DFT results

SnS2 (0001)/Ca2SnO4 (010) heterojunction by r2SCAN+rVV10 with HSE06 band edges → valence band offset E_v(SnS2) − E_v(Ca2SnO4) -0.287 eV, conduction band offset E_c(SnS2) − E_c(Ca2SnO4) -2.48 eV
BiYS3 (P2_1/m) by r2SCAN+rVV10 → electric field gradient V_zz at Y 3.14 ×10²¹ V/m², asymmetry parameter of the electric field gradient at Y 0.09, electric field gradient V_zz at Bi -10.8 ×10²¹ V/m², asymmetry parameter of the electric field gradient at Bi 0.42, size of the Bi NMR quadrupolar coupling C_Q 110 MHz, highest pure quadrupole resonance frequency of bismuth 18.1 MHz
UBi2Na2S6 (C2/m) by r2SCAN+rVV10 shifted to the HSE06 gap → theoretical absorption threshold measured from the band-gap energy 0.11 eV, direct absorption onset at α = 10 μm⁻¹ 4.32 eV, coefficient of direct absorption for 589 nm light 0.00 per μm, ideal solar cell efficiency η (thickness L = 0.5 μm, direct absorption) 4.5 %
SnAlLa (P-6m2) by r²SCAN → mean La Bader volume 25.2 Å^3, mean Al Bader volume 17.6 Å^3, mean Sn Bader volume 37.6 Å^3
Cu6Ca5O12 (P2/c) by r²SCAN (remark: has imaginary modes; may be too low, without LO-TO splitting) → max. phonon frequency 667 cm-1
GeO (P2_12_12_1) by r²SCAN → bulk elastic modulus 30 GPa
ScBr2Cl (C2/m) by r2SCAN+rVV10 → formation energy relative to the convex hull 6 meV per atom, cohesive energy 4.26 eV per atom, volumetric mass density 3.43 g/cm^3
RhCoMnGe (F-43m) by r²SCAN → ⟨q_Bader⟩(Mn) 0.75 e, ⟨q_Bader⟩(Co) -0.03 e, ⟨q_Bader⟩(Rh) -0.83 e, ⟨q_Bader⟩(Ge) 0.12 e
GeSb2Te4 (0001)/TlInTe2 (100) heterojunction by r2SCAN+rVV10 with HSE06 band edges → valence band offset E_v(GeSb2Te4) − E_v(TlInTe2) 0.887 eV, conduction band offset E_c(GeSb2Te4) − E_c(TlInTe2) 0.202 eV
In2CdSiO6 (R3), ordered, space group R3, 38% unlike pairs by PBEsol → ΔH_f -1.79 eV per atom
NbNi12Ge3 (P4/mmm) by r²SCAN → unscreened Drude ħω_p 2.08 eV, minimum unscreened plasma energy over polarizations 1.15 eV, lowest plasmon frequency 18.01 eV, plasmonic FOM (−Re ε/Im ε) at 633 nm 0.42, solar absorptivity of the opaque material 36 %, luminous transmittance of a 10 nm thick film 18 %
Ba3In2MoO9 (Immm) by r²SCAN → average phonon frequency of the Ba atoms 97 cm-1, average phonon frequency of the In atoms 184 cm-1, average phonon frequency of the Mo atoms 270 cm-1, average phonon frequency of the O atoms 369 cm-1
Na3BiMg2O6 (C2/m) by r²SCAN → theoretical lowest direct energy gap with spin–orbit effects 2.80 eV
RbTaO3 (R-3), on the lattice of KTaO3 by MACE-MPA-0 (machine-learned potential) → min. optical phonon freq. at Γ (imag. as negative) 73.72 cm-1
HfTl2Se3 (P2_1/m), F_Se, Wyckoff site 2e at 0.13, 0.25, 0.69, growth conditions giving the lowest defect formation energy by r2SCAN+rVV10 with HSE06 band edges → formation energy at the VBM for charge state +1 -0.06 eV, formation energy at the VBM for charge state 0 0.95 eV
tetragonal HfO2 (001)/MnF2 (100) heterojunction by r2SCAN+rVV10 with HSE06 band edges → valence band offset E_v(HfO2) − E_v(MnF2) -0.45 eV, conduction band offset E_c(HfO2) − E_c(MnF2) 1.04 eV